Simulation summary

Calculations on Ba2YFe4O8 [Cmmm] with r²SCAN (remark: another spin order may be lower) yield a net magnetic moment of 0.99 μB per formula unit.

With r²SCAN, we obtain for C15 HfZn2 a total spin moment of 1.03 μB/formula unit.

With optB88-vdW, we obtain for cubic perovskite CaRuO3 (remark: another spin order may be lower) a total spin moment of 1.69 μB/formula unit.

With r²SCAN+rVV10, we obtain for MnSc7Br12 [R-3] a net magnetic moment per formula unit of 0.00 μB.

Calculations on BaSrCuSi2O7 [P2_1] with PBEsol+SOC (remark: another spin order may be lower) yield a total magnetic moment of 0.99 μB/formula unit.

Calculations on K2HfO3 [Cmcm] with r²SCAN0 yield a net magnetic moment of 0.00 μB/formula unit.

Calculations on NiNb2Te2O10 [P-1] with r²SCAN+U yield a total spin moment of 0.00 μB per formula unit.

Calculations on IrGaSi6 [R-3m] with r²SCAN yield a total spin moment of 0.00 μB per formula unit.

Calculations on ZnRh2O4 spinel with r²SCAN+rVV10 yield a magnetic moment per formula unit of 0.00 μB.

With r²SCAN, we obtain for TaMoMn3Si [P6_3mc] (remark: the magnetic order is undecided) a magnetic moment of 0.00 μB per formula unit.

With r²SCAN+rVV10, we obtain for CdIn2GeP4 [I-42m] a magnetic moment of 0.00 μB/formula unit.

Calculations on Ni2Cu5 [R-3m] with LDA (remark: another spin order may be lower) yield a magnetic moment per formula unit of 0.78 μB.